First-principles data

HSE06 hybrid DFT run on Ta5Fe (P4/mmm), +2.4% biaxial strain in the (100) plane, other dimensions held finished: lowest zone-center optical phonon frequency (negative if imaginary) = -65.38 cm⁻¹
r2SCAN+rVV10 run on Sn2GeSe6 (P-3m1, no. 164) finished: volume = 25.2 Å³ per atom
r2SCAN meta-GGA run on Cu3Ca2O5 (Cmmm, no. 65) finished: thermal pressure slope ∂P_th/∂T along a at 300 K = 4.3 MPa/K, b-axis thermal pressure coefficient at 300 K = 4.0 MPa/K, ∂P_c/∂T at constant strain at 300 K = 4.3 MPa/K
DFT (PBEsol) run on HfNi4Au (F-43m) finished: lowest zone-center optical phonon frequency (negative if imaginary) = 123.6 cm⁻¹
r2SCAN meta-GGA run on BiTiSbO6 (P312) (remark: signs depend on the cell's orientation) finished: SHG coefficient d22 = -2.93 pm/V
r2SCAN+U run on Ni1.5Zn1.5V2O8 (Cmce, no. 64), random mixed crystal finished: formation energy = -1.99 eV/atom
r2SCAN+rVV10 run on BiBaLi (P6_3/mmc, no. 194), evaluated at temperature T = 600 K finished: lattice thermal conductivity κ_L = 1.3 W/(m K), κ_L (isotopically pure) = 1.3 W/(m K), κ_lat (grain size 100 nm) = 1.1 W/(m K), thermal diffusivity of the lattice = 1.1 mm²/s, C_V per unit volume = 1.24 MJ/(m³ K), anharmonic phonon line width in % of frequency (heat-capacity-weighted average) = 2.9
MACE-MPA-0 (machine-learned potential) run on TlRbSiSe3 (P1, no. 1) (remark: doubtful) finished: mixing energy relative to Tl2SiSe3 and Rb2SiSe3 in the P-1 structure = -7.077 meV/atom
r2SCAN meta-GGA run on SrZn2InSn (I4mm) finished: electric field gradient (EFG) V_zz at tin nuclei = 3.77 ×10²¹ V/m², EFG asymmetry parameter η at the Sn site = 0.00
r2SCAN+SOC run on Fe5W (P4/mmm, no. 123) finished: magnetization due to electron spin = 1.85 T
r2SCAN meta-GGA run on PdTe5 (P-3m1, no. 164) finished: volume = 28.7 Å³ per atom
r2SCAN meta-GGA run on Pt6Ca2Ge (C2/m, no. 12) finished: real part of the dielectric function at 633 nm = -8.8, ε″(633 nm) = 23
r2SCAN meta-GGA run on La2Pd2GeAs (P-6m2) finished: electric field gradient (EFG) V_zz at lanthanum nuclei = -2.71 ×10²¹ V/m², EFG asymmetry parameter η at the La site = 0.00, magnitude of C_Q(La) = 13.5 MHz, highest ν_NQR(La) = 2.89 MHz, electric field gradient (EFG) V_zz at germanium nuclei = -3.14 ×10²¹ V/m², EFG asymmetry parameter η at the Ge site = 0.00
r2SCAN with HSE06 band edges run on Al2Ca3P4 (C2/c, no. 15), P on the Al site (remark: further charges may be stable) finished: ZPL (e⁻ capture at q = +2) = 1.14 eV, reorganization energy for electron capture by the q = +2 defect = 0.45 eV, mean phonon energy E_ph for capture of an electron by the +2 charge state = 29 meV, lower bound on the Huang–Rhys factor S for electron capture in charge state +2 = 15.2, configuration-coordinate crossing-point barrier for electron capture by the +2 charge state = 0.27 eV, free-to-bound emission peak (radiative electron capture, initial q = +2) = 0.69 eV
r2SCAN meta-GGA run on Co3Al on amorphous ZrO2 (remark: a learned potential made the glass; this method failed a lab check: effective work function on HfO₂) finished: eWF = 4.07 eV
DFT (PBEsol) run on Au5Ta (C2/m, no. 12), under 12 GPa finished: electronic density of states near the Fermi level (within about 0.2 eV) = 0.433 states/eV per atom
r2SCAN meta-GGA run on Co7B3 (P6_3mc, no. 186) finished: 11 component of the elastic stiffness tensor in Voigt notation = 392 GPa, 12 component of the elastic stiffness tensor in Voigt notation = 176 GPa, 13 component of the elastic stiffness tensor in Voigt notation = 189 GPa, 33 component of the elastic stiffness tensor in Voigt notation = 373 GPa, 44 component of the elastic stiffness tensor in Voigt notation = 125 GPa
HSE06 hybrid DFT run on MoNaK2F6 (Fm-3m, no. 225) finished: calculated VBM–CBM gap = 4.30 eV
r2SCAN meta-GGA run on AuCr4V5 (P4/mmm, no. 123) finished: ρ × λ (worst axis) = 17.2 ×10⁻¹⁶ Ω m², transport spin polarisation = 20 %
r2SCAN meta-GGA run on Zn4Ca (I4/mmm, no. 139) finished: mean Bader charge on calcium atoms = 1.32 e, mean Bader charge on zinc atoms = -0.33 e
r2SCAN meta-GGA run on Sc4SeS4 (C2/m, no. 12) finished: N(E_F) = 0.44 per eV per atom
r2SCAN+rVV10 run on SnAu2BaS4 (C222_1, no. 20) finished: average on-site harmonic force constant for barium = 52 N/m, average on-site harmonic force constant for gold = 122 N/m, average on-site harmonic force constant for tin = 214 N/m, average on-site harmonic force constant for sulfur = 133 N/m
r2SCAN meta-GGA run on RuAgNa2F8 (Cmmm, no. 65) finished: volume = 14.3 Å³ per atom
r2SCAN meta-GGA run on ordered TiW0.5Mo0.5C2 (P2/m, no. 10) finished: formation energy = -0.57 eV/atom
DFT (PBEsol) run on Au3PtSr2 (R-3m, no. 166) finished: C33 = 160.6 GPa, C44 = 39.35 GPa, Poisson's ratio (Voigt–Reuss–Hill average) = 0.368, polycrystalline P-wave velocity = 3.258 km/s, S-wave velocity of the polycrystalline material = 1.488 km/s, Debye temperature derived from elastic moduli = 180.3 K
r2SCAN with HSE06 band edges run on anticotunnite Li2O, Li vacancy defect, on the 4c site with fractional coordinates (0.01, 0.25, 0.16) (remark: further charges may be stable) finished: ZPL (e⁻ capture at q = 0) = 6.16 eV, reorganization energy for electron capture by the q = 0 defect = 1.48 eV, mean phonon energy E_ph for capture of an electron by the 0 charge state = 70 meV, lower bound on the Huang–Rhys factor S for electron capture in charge state 0 = 21.2, configuration-coordinate crossing-point barrier for electron capture by the 0 charge state = 3.69 eV, free-to-bound emission peak (radiative electron capture, initial q = 0) = 4.68 eV
r2SCAN meta-GGA run on Ni2Pd3Au (P4/mmm) finished: electronic density of states N(E_F) with SO coupling = 0.99 per eV per atom
r2SCAN meta-GGA run on Zn3Ir2Ba (Cmcm, no. 63) finished: electric field gradient (EFG) V_zz at barium nuclei = -16.6 ×10²¹ V/m², EFG asymmetry parameter η at the Ba site = 0.50, magnitude of C_Q(Ba) = 94.5 MHz, highest ν_NQR(Ba) = 49.2 MHz
r2SCAN+rVV10 run on interface between CuZn(110) and X2 oxyorthosilicate-structured Y2SiO5(001) finished: vertical distance across the interface = 2.44 Å
the study of adsorption in HSE06+D4 (starting from r2SCAN's structures) run on NiY3(010) surface (Pnma, no. 62) finished: H* adsorption energy ΔE_ads (hybrid DFT, HSE06+D4) = -1.31 eV, E_ads(H) − E_ads(CO) (HSE06+D4) = 1.80 eV
r2SCAN+rVV10 run on RbPrSe2 (R-3m) finished: root-mean-square displacement of Rb along one axis at 0 K = 0.052 Å, root-mean-square displacement of Pr along one axis at 0 K = 0.037 Å, root-mean-square displacement of Se along one axis at 0 K = 0.044 Å
r2SCAN+U run on VInMgO4 (P4_122, no. 91), evaluated at temperature T = 600 K finished: upper cut-off frequency enclosing 50% of the integrated spectral thermal conductivity κ(ω) for 100 nm grains = 85 cm⁻¹, upper cut-off frequency enclosing 90% of the integrated spectral thermal conductivity κ(ω) for 100 nm grains = 236 cm⁻¹